According to DFT-PBEsol, Cd3Ru2Y (#191) has a compression modulus of 120 GPa.

At the DFT-r2SCAN level, HfSe (#109) shows a compression modulus of 138 GPa.

At the r2SCAN+rVV10 level, PbSc3N (#221) (spin polarization neglected) shows a compression modulus of 114 GPa.

According to r2SCAN+rVV10, HfCs2Se3 (#63) has a compression modulus of 24 GPa.